CaRh6Si3Sb in P-6m2 by DFT-r2SCAN => total spin moment 0.00 μB/formula unit
Cd4TeS3 in P-43m by DFT-r2SCAN => total spin moment 0.00 μB/formula unit
K2PdH2 in Fdd2 by DFT-r2SCAN => total spin moment 0.00 μB/formula unit
MgCdBe2S4 in Pc by DFT-r2SCAN => total spin moment 0.00 μB/formula unit